Simulation summary

* AlAgSiSe4 (space group I-4, No. 82): r2SCAN+rVV10 and r2SCAN mean longitudinal polar phonon 31 meV
* CuLaBaTe2Se (space group Cmcm, No. 63): r2SCAN+rVV10 and r2SCAN mean longitudinal polar phonon 19 meV
* PdNa2C2 (space group P-3m1, No. 164): DFT (r2SCAN) mean longitudinal polar phonon 23 meV
* MgZnSeS (space group R3m): DFT (r2SCAN) mean longitudinal polar phonon 40 meV